When Pb₃TiO₅ [No. 59] is calculated with HSE06+D3, the K_HSE06 is 51 GPa, the shear modulus (HSE06) is 28 GPa and the HSE06 Young's modulus is 72 GPa.